Simulation summary

[BEEF-vdW] BaCoFeP2 (F222) (remark: doubtful: it includes the strain energy of another functional's geometry): energy relative to the I-4m2 order = 0.075 meV/atom